HP3-SiS<sub>2</sub> was studied in DFT-r2SCAN, where its volume of the conventional unit cell equals 267.2 Å³ and its number of atoms in the cell equals 12. Within PBEsol+D3, Lu<sub>2</sub>SO<sub>2</sub> in Ima2, No. 46 is found to have a unit cell volume of 318.6 Å³, a number of atoms in the cell of 20 and a volume per atom of 15.93 Å³. Within DFT-HSE06, AuCu<sub>2</sub>Ag in I-4m2, No. 119 is found to have a cell volume V (8 atoms) of 119.4 Å³. CaHgBr<sub>2</sub> in R-3m, No. 166 was studied in DFT-HSE06, where its volume of the unit cell (hexagonal axes) equals 561.8 Å³, its number of atoms in the cell equals 12 and its volume per atom equals 46.81 Å³. Within DFT-r2SCAN, Ba<sub>2</sub>MoO<sub>5</sub> in Pnma, No. 62 is found to have a conventional cell volume of 488.6 Å³ and a number of formula units Z of 4. Within HISS, Ti<sub>2</sub>Se in P6<sub>3</sub>/mmc, No. 194 is found to have a volume of the conventional unit cell (6 atoms) of 101.8 Å³ and a volume per atom of 16.97 Å³. Within r²SCAN+rVV10, Cs<sub>2</sub>AsP<sub>2</sub> in Fmmm, No. 69 is found to have a volume of the conventional unit cell of 1449 Å³ and a number of formula units Z of 8. LaCdGa<sub>3</sub> in F222, No. 22 was studied in BEEF-vdW, where its unit cell volume equals 447.8 Å³, its number of atoms in the cell equals 20 and its volume per atom equals 22.39 Å³.